Calculated properties

With r2SCAN+U, we obtain for the (001) surface of ZrVO4 (C2/m) (ending in O over O and ZrV) a μ_loc (topmost V atoms) of 0.70 Bohr magnetons.
Calculations on the (110) surface of CoN (F-43m) (ending in CoN over CoN) with r2SCAN meta-GGA yield a μ_loc (topmost Co atoms) of 0.61 Bohr magnetons.